Computed values

formula, space group, functional, logarithmic derivative of the magnetic moment with respect to volume, bulk modulus of elasticity [GPa]
Fe2Ni3Pd2, C2/m, DFT (r2SCAN), 0.46, 187
Hf4N3, No. 160, DFT (r2SCAN), -0.32, 226
diyttrium carbide (Y2C), No. 194, DFT (r2SCAN), 1.54, 55.8
NbVIr2, No. 123, DFT (r2SCAN), 2.31, 279
SrIn(BO3)2, No. 148, DFT (r2SCAN), 0.13, 95.2
barium iridate (BaIrO3), No. 15, DFT (r2SCAN), 0.49, 139
B2 LaCd, -, DFT (r2SCAN), -0.15, 46.3
YbCuGe, No. 194, DFT (r2SCAN), -0.98, 60.1